{"compound": "Cu3As4O6F6", "space_group": "Cm, No. 8", "method": "r²SCAN", "splitting between the lowest CB and the next like-spin CB [eV]": 0.01, "effective mass of holes [mₑ]": 4.4}